First-principles data

| Formula | Symmetry | System | measured | Functional | Remark | Result |
|---|---|---|---|---|---|---|
| KIF6 (potassium hexafluoroiodate) | #148 | - | - | r²SCAN | - | calculated smallest direct gap 4.309 eV |
| TiZrSr2N4 | #99 | lattice parameters set to Ba2ZrTiN4 values | - | r²SCAN | - | calculated smallest direct gap 1.312 eV |
| Mg2CaAs2 | #164 | - | - | TASK | - | calculated smallest direct gap 3.495 eV |
| Sr3Ba3P3ICl2 | #8 | -3.6% equibiaxial strain in (001) | - | vdW-DF-cx | - | calculated smallest direct gap 1.497 eV |
| GaNbO4 (gallium niobate) | #30 | (1 1 0) face, d_slab = 8.5 Å | - | HSE | - | calculated smallest direct gap 4.732 eV |
| VZnAgO4 | - | thin (100)-oriented layer, thickness ≈ 8 Å, Se substituted for the outermost O | - | HISS | - | calculated smallest direct gap 2.715 eV |
| AlSb3Nb4O16 | #1 | - | - | HSE | doubtful: the cell isn't fully relaxed | calculated smallest direct gap 3.401 eV; hole mass (harmonic mean over directions) 3.419 m_e |
| SrCO3 (strontium carbonate) | #44 | - | - | B3PW91 | - | calculated smallest direct gap 7.016 eV |
| Ga3AlPAs3 | Pmm2 | +3% biaxial strain in the (001) plane | - | DD-r2SCANH | - | calculated smallest direct gap 1.523 eV |
| Zn2HgCdS4 | #121 | - | - | GLLB-SC | - | calculated smallest direct gap 2.022 eV |
| Mg2GeO4 | Fd-3m | at 2.5 GPa | Mg2GeO4 (spinel, Fd-3m): optical gap 5.1 eV (film, spectroscopic ellipsometry) | HSE | - | calculated smallest direct gap 5.393 eV; hole mass (harmonic mean over directions) 0.931 m_e |
| CdBaGeS4 | #11 | - | CdBaGeS4 (orthorhombic, Fdd2): band gap 2.58 eV | WC+SOC | - | calculated smallest direct gap 1.868 eV |